First-principles data

According to PBEsol, TaNb2Ru8Co (No. 8) (-1.5% isotropic strain within the (001) plane) has a density of states within about 0.4 eV of the Fermi level of 1.093 states/eV per atom, an energy relative to the unstrained cell of 12.74 meV/atom and a mean in-plane stress, positive in tension of -9.763 GPa.
At the r2SCAN+rVV10 with HSE06 band edges level, the 2D heterostructure platinum diselenide/PtTeSe (remark: this method failed a lab check: barrier for holes) shows a hole barrier from the lower sheet into the upper of 0.276 eV.
At the r2SCAN+rVV10 level, Sr4Bi2O (No. 139) (remark: has imaginary modes; without LO-TO splitting) shows a top optical phonon of 290 cm⁻¹.
According to PBEsol, Pb3Sn2Se2Te3 (No. 160) has a shear modulus (Hill average) of 29.29 GPa, a Young's modulus (Hill average) of 73.23 GPa, an elastic constant C11 of 86.42 GPa, an elastic constant C12 of 22.88 GPa, an elastic constant C13 of 37.74 GPa and an elastic constant C33 of 70.25 GPa.
According to r2SCAN, with a whole hole, CdGa4P4S (No. 160) (element: P, hole: whole) has a first inflection of the P K edge with a whole hole of 2144.1 eV, a first peak of the P K edge with a whole hole of 2144.8 eV, a cross-section at the first peak of the P K edge with a whole hole of 0.219 Mb and a tallest peak of the P K edge with a whole hole of 2144.8 eV.
According to RPA+ on HSE06's orbitals, Ga-vacancy-assisted migration of Ga-site Ge in zinc-blende gallium monophosphide (charge state -2) (remark: this method missed its lab check) has a migration barrier (in all three dimensions) of 2.41 eV.
According to BEEF-vdW, a thin (10-10)-oriented layer of Sc3IrGa2Al3 (around 12 Å in thickness, indices relative to the ordered structure's axes) has a density of states within about 0.2 eV of the Fermi level of 0.682 states/eV per atom.
According to r2SCAN, BaIrSn2 (No. 63) has an interband ε2 (3 eV) of 11 and an interband ε2 (5 eV) of 7.3.
According to r2SCAN, ordered SrSe0.8Te0.2 (No. 71) (keeping the Ba5Se4Te lattice) has a lowest optical phonon at the zone centre (negative if imaginary) of 41.41 cm⁻¹, a mean electronic relative permittivity of 4.573 and a long-wavelength refractive index (mean over directions) of 2.138.
At the r2SCAN level, LiCuSb2Te4 (No. 160) shows a net moment of 0.0 μB per atom.
At the r2SCAN level, Fe3Zn13 (No. 38) shows an energy of formation of 0.0 eV per atom.
According to PBEsol, In2Al2NSb3 (No. 25) has a volume of 26 Å³ per atom.